Calculated properties

* CuPd3Sr2As4 in P-4m2, no. 115: r2SCAN meta-GGA density of states at the Fermi level 0.37 per eV per atom
* ordered La2AsTe0.5Se0.5 in P2/m, no. 10: r2SCAN+rVV10 density of states at the Fermi level 0.41 per eV per atom
* HgAg3Cl6 in P21/c, no. 14: r2SCAN+rVV10 density of states at the Fermi level 0.55 per eV per atom
* PtY2Ge6 in Cmce, no. 64: r2SCAN meta-GGA density of states at the Fermi level 0.18 per eV per atom
* ZrTi6Mo2 in P-3m1: r2SCAN meta-GGA density of states at the Fermi level 1.11 per eV per atom
* Mg7In in I4/mmm: r2SCAN meta-GGA density of states at the Fermi level 0.36 per eV per atom
* GaZr2 in P-62m, no. 189: r2SCAN meta-GGA density of states at the Fermi level 0.67 per eV per atom
* CuNi3La in Imma, no. 74: r2SCAN meta-GGA density of states at the Fermi level 0.58 per eV per atom
* Hf2AuC in P63/mmc: r2SCAN meta-GGA density of states at the Fermi level 0.74 per eV per atom
* AuPd2V in Cmcm, no. 63: r2SCAN meta-GGA density of states at the Fermi level 0.69 per eV per atom
* La4PtGa12 in Im-3m: r2SCAN meta-GGA density of states at the Fermi level 0.25 per eV per atom
* Sc2FeAu in P4/mmm: r2SCAN meta-GGA density of states at the Fermi level 0.91 per eV per atom
* AuAs3 in Pmm2, no. 25: r2SCAN meta-GGA density of states at the Fermi level 0.31 per eV per atom
* La2Cu4InAl3 in P-4m2: r2SCAN meta-GGA density of states at the Fermi level 0.67 per eV per atom
* Cu3ZrGe2 in C2/m, no. 12: r2SCAN meta-GGA density of states at the Fermi level 0.25 per eV per atom
* Ni2RuRh in I-4m2: r2SCAN meta-GGA density of states at the Fermi level 0.96 per eV per atom